Computed values

r²SCAN gives orthorhombic AgTe2F11 in Ima2, no. 46 a spontaneous polarisation of 21.9 μC/cm², a switching barrier upper bound of 67.8 meV/atom, a polar well depth upper bound of 67.8 meV/atom and a non-polar reference's energy above the crystal of 67.8 meV/atom. r²SCAN gives rhombohedral Na4U3ZrN8 in R-3m, no. 166 a computed band gap of 0.6 eV. vdW-DF-cx gives CaZn2 in Imma a bulk modulus of 51 GPa. r²SCAN gives Sr3Pt8Ga in R3m a shear modulus of 36.4 GPa, a Young's modulus of 99.2 GPa, a Poisson ratio of 0.36, a density of 13.5 g/cm³, a hydrostatic bulk modulus of 119 GPa and a universal anisotropy index of 1.1. EAM (force field) gives rhombohedral TiWCo9Cu in R3m, no. 160 (-0.75% uniaxial strain along [1-100]) a volume of 12 Å³ per atom. r²SCAN+rVV10 predicts that rhombohedral Li3Tl3MgCl8 in R-3m, no. 166 has an energy above hull of 51 meV/atom, a cohesive energy of 3.36 eV/atom, a density of 4.37 g/cm³ and a formation energy with spin-orbit coupling of -1.705 eV/atom. r²SCAN+U+rVV10 gives trigonal RbMgCrCl6 in P312, no. 149 an electrons per atom (filled shells, Rb 4p) of 6.0, a band centre from the valence band top (filled shells, Rb 4p) of -8.67 eV, an electrons per atom (filled shells, Cr 3d) of 4.4, a band centre from the valence band top (filled shells, Cr 3d) of -1.91 eV, an electrons per atom (filled shells, Cl 3p) of 5.6 and a band centre from the valence band top (filled shells, Cl 3p) of -1.69 eV. HSE gives a copper-on-yttrium antisite defect (Cu_Y) in monoclinic YCuSe2 in C2/m, no. 12 (remark: further charges may be stable) a transition level above valence band (-1/-2) of 0.43 eV and a transition level below conduction band (-1/-2) of 1.54 eV. r²SCAN predicts that Heusler ScPd2Al has an elastic constant (C11) of 183 GPa, an elastic constant (C12) of 123 GPa and an elastic constant (C44) of 55.9 GPa. r²SCAN shifted to the HSE06 gap gives trigonal AcMgReO6 in P312, no. 149 a refractive index at long wavelengths of 2.17, an electronic permittivity of 4.73, a refractive index at 589 nm of 2.28, a birefringence at long wavelengths of 0.035, a birefringence at 589 nm of 0.046 and a Abbe number of 14. r²SCAN+rVV10 gives Gd2NBr3 in P-1 (at 600 K) a median free path (heat carriers) of 4.6 nm, a median speed (heat carriers) of 1.9 km/s and a median lifetime (heat carriers) of 2.7 ps. r²SCAN+rVV10 shifted to the HSE06 gap predicts that triclinic C16H38I2N4O2 in P-1, no. 2 has a refractive index at long wavelengths of 1.68, an electronic permittivity of 2.84, a refractive index at 589 nm of 1.71, a birefringence at long wavelengths of 0.088, a birefringence at 589 nm of 0.095 and a Abbe number of 41. r²SCAN+U+rVV10 gives monoclinic Rb3PbCr2Br9 in Cm, no. 8 a volume of 32 Å³ per atom. SevenNet-l3i5 (machine-learned potential) predicts that Cd2ZrO4 in Pbam has a volume of 14 Å³ per atom. r²SCAN+rVV10 gives SeO2 in Cc (remark: has imaginary modes) a most imaginary phonon frequency of -33 cm-1, a highest phonon frequency of 974 cm-1 and a highest longitudinal phonon frequency at gamma of 973 cm-1. r²SCAN gives the (113) surface of BaAcCu4 in C2/m a surface energy of 0.7 J/m².